Q: What does vdW-DF3-opt1 give for YAgS2 (No. 5)?
A: The unit-cell volume (Z = 2) is 172.1 Å³.

Q: What does PBEsol give for W2AlN (No. 194)?
A: The volume of the unit cell is 101.1 Å³, the number of atoms in the cell is 8 and the volume per atom is 12.64 Å³.

Task: estimate the LDA result for CdZn4S3Se2 (No. 160).
Answer: cell volume (hexagonal axes) 636.6 Å³ and number of atoms in the cell 30

Task: estimate the LDA result for AlGa3O4 (No. 5).
Answer: volume of the conventional unit cell 209.0 Å³ and number of formula units Z 2

Q: What does OFR2 give for WV3N4 (No. 35)?
A: The cell volume (16 atoms) is 142.6 Å³.

Q: What does PBE0 give for orpiment (arsenic(III) sulfide)?
A: The volume of the unit cell (Z = 4) is 577.2 Å³.

Task: estimate the PET-OMat-S (machine-learned potential) result for Mg3ZnSi2S8 (No. 166).
Answer: unit-cell volume (hexagonal axes) 793.1 Å³, number of atoms in the cell 42 and volume per atom 18.88 Å³

Task: estimate the PBEsol result for ZnPtAg3 (No. 8).
Answer: cell volume 471.0 Å³ and number of formula units Z 6

Q: What does r2SCAN give for Ca3Pt2Ag (No. 65)?
A: The unit-cell volume (12 atoms) is 264.1 Å³.

Task: estimate the r2SCAN result for Ti2Ir2NiCuAl2 (No. 115).
Answer: unit cell volume 109.7 Å³ and number of atoms in the cell 8

Task: estimate the MACE-MPA-0 (machine-learned potential) result for PtPd2Ge4 (No. 166).
Answer: volume of the conventional unit cell (hexagonal axes, 21 atoms) 376.3 Å³ and volume per atom 17.92 Å³

Q: What does PBEsol give for Ba3SrAu6 (No. 38)?
A: The cell volume is 572.6 Å³ and the number of formula units Z is 2.

Q: What does optB88-vdW give for ZrZnAl2 (No. 123)?
A: The unit cell volume is 67.99 Å³, the number of formula units Z is 1 and the volume per atom is 17.00 Å³.

Q: What does PET-OMat-S (machine-learned potential) give for HfTiW4 (No. 216)?
A: The unit cell volume is 430.3 Å³ and the number of atoms in the cell is 24.

Task: estimate the r2SCAN result for LaCu5P3 (Cmcm).
Answer: conventional cell volume (Z = 4) 537.1 Å³

Q: What does SevenNet-l3i5+D3(BJ) (machine-learned potential) give for InGaAl2O6 (No. 146)?
A: The unit cell volume (hexagonal axes) is 297.5 Å³ and the number of formula units Z is 3.